K-Au compound K$_2$Au$_3$ in R-3m; DFT (r2SCAN); unit cell volume (hexagonal axes) 406.6 Å³; number of formula units Z 3
CoFe$_3$Cr$_2$(PO$_4$)$_6$ in R3; r2SCAN+U; volume of the unit cell (hexagonal axes, 108 atoms) 1263 Å³
AcMnSiF in P4/nmm; DFT (r2SCAN); cell volume (Z = 2) 157.8 Å³
CaIr2SiGe in I4mm; DFT-PBEsol; cell volume V 170.2 Å³; number of atoms in the cell 10
LaGdFe2O6 in Pmc21; r2SCAN+U; cell volume (Z = 2) 238.2 Å³; volume per atom 11.91 Å³
CaGa$_2$Ge$_2$O$_8$ in C2/c; DFT (r2SCAN); unit cell volume 1491 Å³; number of formula units Z 8; volume per atom 14.34 Å³
Ba$_2$OsAlO$_6$ (barium osmium aluminum oxide) in Fm-3m; MACE-MPA-0 (machine-learned potential) (remark: not the ground state); unit cell volume (Z = 4) 511.3 Å³
GeSi$_2$N$_4$ in Cc; PET-OMAD-S (machine-learned potential); cell volume (Z = 4) 284.4 Å³
LiAuAsCl in Pmmn; DFT-PBEsol; unit cell volume (Z = 2) 157.6 Å³
Zr-Hf-Cu compound Zr$_2$HfCu$_3$ in P4/mmm; PET-OMat-S (machine-learned potential); unit cell volume 103.5 Å³; number of atoms in the cell 6
α-Sr$_2$VO$_4$; r2SCAN+U; cell volume 187.5 Å³; number of formula units Z 2
Zn2As3I in C2/c; DFT-PBE; volume of the unit cell (24 atoms) 584.3 Å³
Tl$_2$AgCrI$_6$ (thallium silver chromium iodide) in R3; r2SCAN+U+rVV10; unit cell volume (hexagonal axes) 1075 Å³; number of atoms in the cell 30
TiZnB (titanium zinc boride) in P-3m1; DFT (r2SCAN); conventional cell volume 74.41 Å³; number of atoms in the cell 6
YCu$_2$P$_2$ (yttrium copper phosphide) in P-3m1; DFT (r2SCAN); volume of the conventional unit cell (Z = 1) 84.10 Å³
LaVGe$_3$ (lanthanum vanadium germanide) in P6$_3$/mmc; DFT-PBE; volume of the conventional unit cell (Z = 2) 195.3 Å³